Calculated properties

[r2SCAN+rVV10] YVO4 (100)–Ti (0001) interface: interlayer distance at the interface = 0.97 angstrom